Calculated properties

According to LDA, a (110)-oriented BaCaZn surface (space group P4/nmm) (10.9 Å film) (remark: doubtful: it includes the strain energy of another functional's geometry) has a surface energy γ of 0.74 J m-2.
According to r2SCAN, a (110) slab of GeTe2 (germanium ditelluride) (space group I-42d) (20.5 Å film) (remark: doubtful: it includes the strain energy of another functional's geometry) has a surface energy γ of 0.38 J m-2.
At the r2SCAN level, a (0001)-oriented Ca2NiGa surface (space group R3m) (no spin) shows a surface energy γ of 0.30 J m-2.
According to r2SCAN, a (100)-oriented Y7Pt2Se2 surface (space group Imm2) (Y7Pt2Se2-terminated, with Y7Pt2Se2 beneath) has a surface energy γ of 1.22 J m-2.